{"formula": "Ca2Pt7InP3", "sg": "I-4m2", "xc": "DFT-r2SCAN", "number of 3p electrons per phosphorus atom in filled states": 3.8, "centroid of the occupied P 3p PDOS (E_F = 0) [eV]": -5.01}
{"formula": "TiSnSb", "sg": "Fddd", "xc": "DFT-r2SCAN", "number of 3d electrons per titanium atom in filled states": 3.0, "centroid of the occupied Ti 3d PDOS (E_F = 0) [eV]": -1.36, "number of 5s electrons per tin atom in filled states": 1.5, "centroid of the occupied Sn 5s PDOS (E_F = 0) [eV]": -6.94, "number of 5p electrons per tin atom in filled states": 2.6, "centroid of the occupied Sn 5p PDOS (E_F = 0) [eV]": -2.78}
{"formula": "V5CrGe2", "sg": "P-4m2", "xc": "DFT-r2SCAN", "number of 3d electrons per vanadium atom in filled states": 4.0, "centroid of the occupied V 3d PDOS (E_F = 0) [eV]": -1.56, "number of 3d electrons per chromium atom in filled states": 5.2, "centroid of the occupied Cr 3d PDOS (E_F = 0) [eV]": -1.78, "number of 4s electrons per germanium atom in filled states": 1.3, "centroid of the occupied Ge 4s PDOS (E_F = 0) [eV]": -9.68}
{"formula": "MgZn2Br6·6H2O", "sg": "Immm", "xc": "r2SCAN+rVV10", "number of 4p electrons per bromine atom in filled states": 5.6, "VBM-referenced center of mass of the occupied Br 4p partial DOS [eV]": -1.03}
{"formula": "Ba2MgSn6", "sg": "P-3m1", "xc": "DFT-r2SCAN", "number of 5p electrons per barium atom in filled states": 6.0, "centroid of the occupied Ba 5p PDOS (E_F = 0) [eV]": -14.26, "number of 5s electrons per tin atom in filled states": 1.6, "centroid of the occupied Sn 5s PDOS (E_F = 0) [eV]": -7.21, "number of 5p electrons per tin atom in filled states": 3.0, "centroid of the occupied Sn 5p PDOS (E_F = 0) [eV]": -2.74}
{"formula": "Ti4N", "sg": "Cmmm", "xc": "DFT-r2SCAN", "number of 3d electrons per titanium atom in filled states": 2.8, "centroid of the occupied Ti 3d PDOS (E_F = 0) [eV]": -1.31, "number of 2p electrons per nitrogen atom in filled states": 4.2, "centroid of the occupied N 2p PDOS (E_F = 0) [eV]": -5.27}
{"formula": "RbNa2AcI6", "sg": "R3", "xc": "r2SCAN+rVV10", "number of 4p electrons per rubidium atom in filled states": 6.0, "VBM-referenced center of mass of the occupied Rb 4p partial DOS [eV]": -9.51, "number of 6d electrons per actinium atom in filled states": 1.7, "number of 5f electrons per actinium atom in filled states": 0.5, "VBM-referenced center of mass of the occupied Ac 5f partial DOS [eV]": -1.65, "number of 5p electrons per iodine atom in filled states": 5.5}
{"formula": "MgNb2Rh2", "sg": "P4/mbm", "xc": "DFT-r2SCAN", "number of 4d electrons per niobium atom in filled states": 4.3, "centroid of the occupied Nb 4d PDOS (E_F = 0) [eV]": -2.48, "number of 4d electrons per rhodium atom in filled states": 8.2, "centroid of the occupied Rh 4d PDOS (E_F = 0) [eV]": -3.25}
{"formula": "WAs2", "sg": "C2/m", "xc": "DFT-r2SCAN", "number of 5d electrons per tungsten atom in filled states": 5.2, "centroid of the occupied W 5d PDOS (E_F = 0) [eV]": -3.38, "number of 4s electrons per arsenic atom in filled states": 1.6, "centroid of the occupied As 4s PDOS (E_F = 0) [eV]": -11.96, "number of 4p electrons per arsenic atom in filled states": 3.4, "centroid of the occupied As 4p PDOS (E_F = 0) [eV]": -4.59}
{"formula": "Ba2Pt4BiSb3", "sg": "P-4m2", "xc": "r2SCAN+rVV10", "number of 5p electrons per barium atom in filled states": 6.0, "centroid of the occupied Ba 5p PDOS (E_F = 0) [eV]": -13.47, "number of 5d electrons per platinum atom in filled states": 9.2, "centroid of the occupied Pt 5d PDOS (E_F = 0) [eV]": -3.33, "number of 6s electrons per bismuth atom in filled states": 1.8, "centroid of the occupied Bi 6s PDOS (E_F = 0) [eV]": -11.24}
{"formula": "orthorhombic CuTe", "xc": "r2SCAN+rVV10", "number of 3d electrons per copper atom in filled states": 9.8, "centroid of the occupied Cu 3d PDOS (E_F = 0) [eV]": -2.98, "number of 5s electrons per tellurium atom in filled states": 1.9, "centroid of the occupied Te 5s PDOS (E_F = 0) [eV]": -11.53, "number of 5p electrons per tellurium atom in filled states": 4.4, "centroid of the occupied Te 5p PDOS (E_F = 0) [eV]": -3.29}
{"formula": "Sc3AgAu2", "sg": "P4/mmm", "xc": "DFT-r2SCAN", "number of 3d electrons per scandium atom in filled states": 1.9, "centroid of the occupied Sc 3d PDOS (E_F = 0) [eV]": -2.24, "number of 4d electrons per silver atom in filled states": 9.7, "centroid of the occupied Ag 4d PDOS (E_F = 0) [eV]": -5.33, "number of 5d electrons per gold atom in filled states": 9.6, "centroid of the occupied Au 5d PDOS (E_F = 0) [eV]": -5.24}
{"formula": "Na4CdGe2Se6", "sg": "C2", "xc": "DFT-r2SCAN", "number of 4d electrons per cadmium atom in filled states": 10, "VBM-referenced center of mass of the occupied Cd 4d partial DOS [eV]": -7.68, "number of 4s electrons per germanium atom in filled states": 1.3, "VBM-referenced center of mass of the occupied Ge 4s partial DOS [eV]": -8.91, "number of 4p electrons per germanium atom in filled states": 2.4, "number of 4p electrons per selenium atom in filled states": 4.9}
{"formula": "Mg14AgGa", "sg": "Amm2", "xc": "DFT-r2SCAN", "number of 4d electrons per silver atom in filled states": 9.9, "centroid of the occupied Ag 4d PDOS (E_F = 0) [eV]": -5.25, "number of 4s electrons per gallium atom in filled states": 1.8, "centroid of the occupied Ga 4s PDOS (E_F = 0) [eV]": -6.07, "number of 4p electrons per gallium atom in filled states": 3.5, "centroid of the occupied Ga 4p PDOS (E_F = 0) [eV]": -2.70}
{"formula": "AgIn2Al", "sg": "R3m", "xc": "DFT-r2SCAN", "number of 3p electrons per aluminum atom in filled states": 2.1, "centroid of the occupied Al 3p PDOS (E_F = 0) [eV]": -3.72}
{"formula": "La3Zn4Ga4", "sg": "Immm", "xc": "DFT-r2SCAN", "number of 5d electrons per lanthanum atom in filled states": 2.3, "centroid of the occupied La 5d PDOS (E_F = 0) [eV]": -1.89, "number of 4f electrons per lanthanum atom in filled states": 0.1, "centroid of the occupied La 4f PDOS (E_F = 0) [eV]": -1.35, "number of 3d electrons per zinc atom in filled states": 9.9, "centroid of the occupied Zn 3d PDOS (E_F = 0) [eV]": -7.34}